hexagonal Ga₂S₃, S interstitial (Sᵢ); hybrid DFT (HSE06); (+2/+1) thermodynamic transition level above the valence band edge: 0.60 eV; (+2/+1) thermodynamic transition level below the conduction band edge: 2.33 eV; (+1/0) thermodynamic transition level above the valence band edge: 0.66 eV; (+1/0) thermodynamic transition level below the conduction band edge: 2.27 eV; (0/-2) thermodynamic transition level above the valence band edge: 2.06 eV; (0/-2) thermodynamic transition level below the conduction band edge: 0.87 eV
BaSi(PO₄)₂ (C2/m, monoclinic), Al-on-Si substitution (Al_Si), optimal growth conditions for forming the defect; r²SCAN with HSE06 band edges (remark: further charges may be stable); formation energy (charge 0, Fermi level at VBM): 1.15 eV; formation energy (charge -1, Fermi level at VBM): 2.65 eV
melt-quenched amorphous Si₄N₂O₅, O-site vacancy (V_O), arithmetic mean over sites; hybrid DFT (HSE06) (remark: this method failed its lab check in oxides; a learned potential made the glass; HSE06 spreads holes too much in silica); (-1/-2) thermodynamic transition level above the valence band edge: 4.18 eV; (-1/-2) thermodynamic transition level below the conduction band edge: 1.27 eV; (+2/0) thermodynamic transition level above the valence band edge: 0.72 eV; (+2/0) thermodynamic transition level below the conduction band edge: 4.73 eV; (0/-2) thermodynamic transition level above the valence band edge: 4.47 eV; (0/-2) thermodynamic transition level below the conduction band edge: 0.99 eV
Zr₂CuSb₃ (P-4m2, tetragonal); DFT (r2SCAN); DOS at the Fermi level: 0.45 per eV per atom
LiTa2NbO8 (Cm); r²SCAN+D3(BJ)-ATM (remark: doubtful); mh* (harmonic average over directions): 3.897 m_0
SrGaAlTe₄ (P4/nbm, tetragonal); r²SCAN+rVV10 and r²SCAN; Frohlich constant for electrons: 0.619; electron polaron binding energy: 14 meV; electron polaron mass: 0.29 m_0; ⟨ħω_LO⟩: 22 meV
PbSnSTe (C2/m, monoclinic); DFT (r2SCAN); lowest optical phonon frequency at Γ (imaginary shown as negative): -51.85 cm⁻¹
Ba3MgZn7 (Cmcm); DFT (r2SCAN); barium 5p occupation number per atom: 6.0; occupied Ba 5p band centre relative to EF: -14.04 eV; zinc 3d occupation number per atom: 10; occupied Zn 3d band centre relative to EF: -7.41 eV
Cd3Se2S (Cc), at 300 K; r²SCAN+rVV10; median phonon MFP for thermal transport: 160 nm; median group velocity vg of the heat carriers: 1.8 km s⁻¹; median lifetime of the phonons responsible for heat conduction: 85 ps
C₁₉H₁₃N₅O₂ (Cc, monoclinic); r²SCAN+rVV10; average Bader charge of C: 0.33 e; average Bader charge of H: 0.13 e; average Bader charge of O: -1.23 e; average Bader charge of N: -1.09 e
LaRh₅Ge₂ (Immm, orthorhombic); DFT (r2SCAN); real part of the dielectric function at 633 nm: -3.0; dielectric loss factor ε″ at 633 nm wavelength: 23
AgRhS₂ (R-3m, rhombohedral); MACE-MPA-0 (machine-learned potential) (remark: without LO-TO splitting); top zone-centre optical mode: 340 cm⁻¹
CaIrIn2Ga2 (Pmma), (100) surface, ending in half a plane of Ga over In; DFT (r2SCAN); surface energy: 1.27 J m-2
melt-quenched amorphous antimony-tellurium-sulfur (59 at.% Sb, 12 at.% Te and 29 at.% S); r²SCAN with HSE06's shift (remark: a learned potential made the glass); real part of the refractive index at 1550 nm: 4.678
Nb₂Pt₉Zn (P4/mmm, tetragonal); DFT (r2SCAN); DOS at the Fermi level: 0.21 per eV per atom
L12 CoPd₃; r²SCAN + SOC; orbital magnetic moment of cobalt with spins along the a axis: 0.089 μB; orbital magnetic moment of palladium with spins along the a axis: 0.029 μB
RuGa₃ (P4₂/mnm, tetragonal), B-on-Ga substitution (B_Ga), 4c site (0, 0.5, 0), most favorable growth conditions for this defect; r²SCAN with HSE06 band edges; formation energy (charge 0, Fermi level at VBM): 1.49 eV
Ba₂V₃O₉ (P2₁, monoclinic), calculated at 300 K; r²SCAN+U; median phonon MFP for thermal transport: 3.4 nm; median group velocity vg of the heat carriers: 2.0 km s⁻¹; median lifetime of the phonons responsible for heat conduction: 2.1 ps
wurtzite GaN (P6₃mc, hexagonal), In-on-Ga substitution adjacent to a Li-on-Ga substitution (In_Ga–Li_Ga); hybrid DFT (HSE06) (remark: another spin is within 0.1 eV); magnetic moment (q = +1): 3 μB
C₁₂H₁₀O₂PbS₂ (001) (P2₁/c, monoclinic), H-terminated, with H (out of HO), half a layer of H₂C₄, O (out of HO), C and C beneath, from the bulk band edges; r²SCAN+rVV10; surface ionization potential: 4.79 eV
Cs₂CrTe₃O₁₂ (R-3m, rhombohedral); hybrid DFT (HSE06); calculated minimum vertical gap between the valence and conduction bands: 2.45 eV; calculated fundamental gap including spin–orbit effects: 2.28 eV
Hf₂N₂Te (P6₃/mmc, hexagonal); DFT (PBEsol); lowest optical phonon frequency at Γ (imaginary shown as negative): 50.34 cm⁻¹
ZrMn₂P₂ (I4/mmm, tetragonal); DFT (r2SCAN) (remark: metallic, and in good metals electrons carry most of the heat); B/G: 1.67; compressional wave velocity: 6.16 km s⁻¹; transverse sound velocity: 3.56 km s⁻¹; average sound speed v_avg: 3.95 km s⁻¹; ΘD: 492 K; minimum lattice contribution to the thermal conductivity: 1.3 W/m·K
Ba₂Sr₃InGa₅ (P-6m2, hexagonal), neutral Ba-site vacancy (V_Ba), relative to the pure elements, supercell of 33 atoms; PET-OMat-S (machine-learned potential); formation enthalpy: 0.99 eV